First-principles data

| Compound | Space group | System | Method | Remark | Result |
|---|---|---|---|---|---|
| AgAsF6 | R-3 | holes | HSE06+SOC | The holes are so heavy that they may hop rather than move in bands, which the calculation assumes | max. power factor/τ (T = 300 K) 6.2 ×10¹⁰ W/(m K² s); max. power factor/τ (T = 600 K) 3.8 ×10¹⁰ W/(m K² s); max. power factor/τ (T = 900 K) 2.7 ×10¹⁰ W/(m K² s) |
| LaNiIr2 | R-3m | - | DFT-r2SCAN | metallic, and in good metals electrons carry most of the heat | Pugh ratio (K/G) 2.84; longitudinal sound velocity 4.41 km/s; transverse wave speed cT 2.16 km/s; Debye sound velocity vD 2.42 km/s; θ_Debye 279 K; lower limit of lattice thermal conductivity 0.73 W/(m·K) |
| Ba2SrGa2Si2 | Immm | - | DFT-r2SCAN | - | shear modulus of elasticity 25.9 GPa; E 63.3 GPa; Poisson's ratio 0.22; crystal density 4.53 g/cm^3; hydrostatic bulk modulus 37.4 GPa; universal elastic anisotropy index 0.55 |
| NiAs-type ScTe | P63/mmc | - | r²SCAN+rVV10 | - | vibrational Helmholtz free energy at 50 K 27 meV/atom; vibrational Helmholtz free energy at 100 K 22 meV/atom; vibrational Helmholtz free energy at 200 K 1 meV/atom; vibrational Helmholtz free energy at 298 K -32 meV/atom; vibrational Helmholtz free energy at 600 K -176 meV/atom; vibrational Helmholtz free energy at 1000 K -426 meV/atom |
| C9H10AgClN6O4 | P-1 | - | r²SCAN+rVV10 | - | volume 11.0 Å^3/atom |
| Ba2CdZnO2Se2 | P3m1 | - | DFT-HSE06 | - | computed E_gap 2.71 eV |
| Lu2Cu3Ga | Cm | spin-restricted | DFT-r2SCAN | - | volume 17.2 Å^3/atom |
| MoZn | P21/m | - | r²SCAN-L | doubtful: it includes the strain energy of another functional's geometry | enthalpy of formation 0.06 eV/atom |
| Ti2Pt3Ga | P2/m | - | DFT-r2SCAN | - | nearest-neighbour bond length d(Pt–Ga) 2.62 Å; closest Ti–Ti contact distance 2.68 Å |
| AlNiCu | Imma | - | PET-OMat-S (machine-learned potential) | - | volume 12.6 Å^3/atom |
| Ca4PtAu | P4/mmm | - | DFT-r2SCAN | - | density of states at the Fermi level 0.41 per eV per atom |
| CsZnAs | C2/m | - | DFT-r2SCAN | - | static k value 10.8 |